- GaZn2Nb (P42/mmc): r2SCAN total magnetic moment 0.00 μB per formula unit
- Ni3SrGe2 (P63/mmc): r2SCAN total magnetic moment 0.00 μB per formula unit
- Ni3Co3FeMn (R-3m): r2SCAN (remark: another spin order may be lower) total magnetic moment 13.29 μB per formula unit
- MoSr3O6 (P21/c): r2SCAN total magnetic moment 0.00 μB per formula unit